First-principles data

Crystal & Space group & Theory & Total spin moment [μB per formula unit] \\
\hline
Be5Ge2N6 & C222 & hybrid DFT (HSE06) & 0.00 \\